Calculated properties

| Formula | Symmetry | Functional | Result |
|---|---|---|---|
| Sc8TiN6 | R-3 | r²SCAN | unit cell volume (hexagonal axes) 621.0 Å³; number of formula units Z 3 |
| Ga5Sc3N8 | P3m1 | r2SCAN+SOC | cell volume V 200.2 Å³; number of formula units Z 1 |